Simulation summary

Crystal & Symmetry & Theory & Result \\
\hline
MgHg4Zn2Se7 & #44 & DFT-r2SCAN & volume of the conventional unit cell 757.2 Å³; number of formula units Z 2 \\
SrCd2F6 & C2/m & DFT-HSE06 & volume of the conventional unit cell 317.0 Å³; number of atoms in the cell 18 \\
TiRuO3 & #161 & DFT-r2SCAN & volume of the conventional unit cell (hexagonal axes) 308.2 Å³; number of formula units Z 6 \\
RbKCu4Cl4I2 & #6 & SG4 & volume of the conventional unit cell 314.5 Å³; number of atoms in the cell 12; volume per atom 26.21 Å³ \\
AlIn2P2As & #8 & DFT-PBE & volume of the conventional unit cell (24 atoms) 613.2 Å³ \\
β1-Cu3Al & - & DFT-r2SCAN & volume of the conventional unit cell 193.3 Å³; number of formula units Z 4 \\
KNaIn2Te4 & #97 & DFT-PBEsol & volume of the conventional unit cell (16 atoms) 507.5 Å³; volume per atom 31.72 Å³ \\
CoPtNi3Al3 & Pm & DFT-PBEsol & volume of the conventional unit cell (8 atoms) 94.95 Å³ \\
Cu16Cd8ThSi7Te32 & #111 & HSEsol & volume of the conventional unit cell (64 atoms) 1781 Å³ \\
Sr2TiSnO6 & #38 & DFT-PBE & volume of the conventional unit cell 264.5 Å³; number of atoms in the cell 20 \\
Ni8CuAg5 & Amm2 & MACE-MPA-0 (machine-learned potential) & volume of the conventional unit cell (Z = 2) 379.3 Å³; volume per atom 13.55 Å³ \\
Ba2AlTaO6 & #225 & DFT (LDA) & volume of the conventional unit cell 490.5 Å³; number of atoms in the cell 40 \\